| crystal | space group | system | functional | remark | top optical phonon [cm-1] |
|---|---|---|---|---|---|
| HfNb₃C₂N₂ | Pmmm | - | DFT-PBEsol | without LO-TO splitting | 665 |
| NaLiSrBr4 | Cm | at 1 GPa | DFT-PBEsol | without LO-TO splitting | 269 |